Task: estimate the DFT-r2SCAN result for ZrCdTl2 (P4/mmm).
Answer: conventional cell volume (Z = 1) 91.20 Å³ and volume per atom 22.80 Å³

Q: What does DFT (LDA) give for HfWV2S8 (P2/m)?
A: The conventional cell volume is 203.2 Å³ and the number of atoms in the cell is 12.